crystal	space group	theory	result
ScGe<sub>2</sub>BiTe<sub>5</sub>	P3m1	vdW-DF-C09	computed band gap E<sub>g</sub> 0.7 eV
LiSn<sub>2</sub>I<sub>5</sub>	C2	PBEsol	static dielectric constant 29